Q: What does r2SCAN+rVV10 give for mixed-valence perovskite CsAuCl3?
A: The dNN(Au–Cl) is 2.31 Å and the dNN(Cs–Cl) is 3.69 Å.

Q: What does r2SCAN+rVV10 give for Au1 Sc1 Sr1 Te3 in Pnma?
A: The dNN(Au–Te) is 2.77 Å, the dNN(Sc–Te) is 2.89 Å and the dNN(Sr–Te) is 3.31 Å.

Q: What does r²SCAN give for Sr4Al6O12Se in I-43m?
A: The dNN(Al–O) is 1.75 Å, the dNN(Sr–O) is 2.48 Å and the dNN(Sr–Se) is 3.10 Å.

Task: estimate the r2SCAN+rVV10 result for C6H18Si2Te in C2/c.
Answer: dNN(C–H) 1.09 Å, dNN(Si–C) 1.86 Å and dNN(Si–Te) 2.53 Å

Q: What does r2SCAN+rVV10 give for Na2 Se5 Si2 in Cmcm?
A: The dNN(Si–Se) is 2.20 Å and the dNN(Na–Se) is 2.97 Å.

Task: estimate the r2SCAN+rVV10 result for Br1 H2 La1 in R-3m.
Answer: dNN(La–H) 2.34 Å and dNN(H–Br) 3.04 Å

Task: estimate the r2SCAN+U result for CsK2Cu2F7 in I4/mmm.
Answer: dNN(Cu–F) 1.88 Å, dNN(K–F) 2.61 Å and dNN(Cs–F) 2.97 Å

Task: estimate the r²SCAN result for LaYAu2Si2 in P-3m1.
Answer: dNN(Au–Si) 2.49 Å, dNN(Y–Au) 3.11 Å and dNN(La–Si) 3.26 Å

Task: estimate the r2SCAN+U result for Cl1 Mn3 Na2 O14 P4 Rb1 in C2/c.
Answer: dNN(P–O) 1.51 Å, dNN(Mn–O) 2.03 Å, dNN(Na–O) 2.33 Å, dNN(Mn–Cl) 2.56 Å and dNN(Rb–O) 3.13 Å

Q: What does r²SCAN give for rhombohedral NdOF in R-3m?
A: The dNN(Nd–O) is 2.37 Å and the dNN(Nd–F) is 2.52 Å.

Task: estimate the r²SCAN result for B2 Mn5 Mo2 V1 in P4/mbm.
Answer: dNN(Mn–B) 2.13 Å, dNN(V–Mn) 2.47 Å and dNN(Mo–B) 2.48 Å

Q: What does r²SCAN give for In3 Ni1 in Pnma?
A: The dNN(Ni–In) is 2.68 Å.

Q: What does r2SCAN+rVV10 give for Fe1 Ta1 Te3 in P21/m?
A: The dNN(Fe–Te) is 2.55 Å and the dNN(Ta–Te) is 2.77 Å.

Task: estimate the r²SCAN result for rhombohedral NaAsF6.
Answer: dNN(As–F) 1.74 Å and dNN(Na–F) 2.29 Å

Task: estimate the r2SCAN+rVV10 result for PbHgCl4 in C2/c.
Answer: dNN(Hg–Cl) 2.46 Å and dNN(Pb–Cl) 2.90 Å

Task: estimate the r2SCAN+U result for Li2Cu2TeO6 in C2/m.
Answer: dNN(Te–O) 1.93 Å, dNN(Cu–O) 1.96 Å and dNN(Li–O) 2.04 Å

Task: estimate the r2SCAN+U result for Ag1 Cl6 Mg1 Pu1 in P-31c.
Answer: dNN(Mg–Cl) 2.52 Å, dNN(Pu–Cl) 2.74 Å and dNN(Ag–Cl) 2.79 Å

Q: What does r²SCAN give for MnNi2Pd6 in C2/m?
A: The dNN(Mn–Pd) is 2.60 Å and the dNN(Ni–Pd) is 2.63 Å.

Task: estimate the r²SCAN result for Co1 In3 Y8 in P63mc.
Answer: dNN(Y–Co) 2.74 Å and dNN(Y–In) 3.08 Å

Task: estimate the r²SCAN result for C15 Mn5 Y12 in P-62m.
Answer: C–C nearest-neighbor distance 1.34 Å, dNN(Mn–C) 1.77 Å and dNN(Y–C) 2.36 Å

Task: estimate the r²SCAN result for F6 Na3 Rh1 in P21/c.
Answer: dNN(Rh–F) 1.98 Å and dNN(Na–F) 2.20 Å

Q: What does r2SCAN+rVV10 give for ordered InTe0.5Se0.5 in I41/amd?
A: The dNN(In–Se) is 2.87 Å and the dNN(In–Te) is 3.02 Å.

Q: What does r²SCAN give for YAgSn in P63mc?
A: The dNN(Ag–Sn) is 2.81 Å and the dNN(Y–Ag) is 3.05 Å.

Q: What does r²SCAN give for Os2 P2 Sr1 in I4/mmm?
A: The dNN(Os–P) is 2.33 Å and the dNN(Sr–P) is 3.33 Å.

Task: estimate the r²SCAN result for AgIn2Sn in P-3m1.
Answer: dNN(Ag–Sn) 2.85 Å and dNN(Ag–In) 2.92 Å

Q: What does r²SCAN give for C1 Ga1 Mn1 Y2 in P4/mmm?
A: The dNN(Mn–C) is 1.97 Å, the dNN(Y–C) is 2.46 Å and the dNN(Y–Ga) is 3.16 Å.

Q: What does r2SCAN+U give for Sr2Co2O5 in C2?
A: The dNN(Co–O) is 1.76 Å and the dNN(Sr–O) is 2.46 Å.

Q: What does r²SCAN give for O6 Pr1 Sc1 Te1 in P-31c?
A: The dNN(Te–O) is 1.93 Å, the dNN(Sc–O) is 2.11 Å and the dNN(Pr–O) is 2.44 Å.

Q: What does r²SCAN give for Na1 Pd1 Se3 U1 in Cmcm?
A: The dNN(Pd–Se) is 2.51 Å, the dNN(U–Se) is 2.82 Å and the dNN(Na–Se) is 3.14 Å.

Task: estimate the r2SCAN+rVV10 result for Zr3Bi2 in Pnma.
Answer: dNN(Zr–Bi) 2.95 Å

Q: What does r²SCAN give for Hf1 Mo4 Nb5 in P4/mmm?
A: The dNN(Nb–Mo) is 2.74 Å and the dNN(Hf–Nb) is 2.99 Å.

Q: What does r2SCAN+rVV10 give for Bi34Ir3Br37 in P1?
A: The dNN(Bi–Ir) is 2.67 Å, the dNN(Bi–Br) is 2.88 Å and the Bi–Bi nearest-neighbor distance is 2.96 Å.